* Ti9ZnAl2 in P4/mmm: DFT-r2SCAN net magnetic moment μ 0.0 μB/atom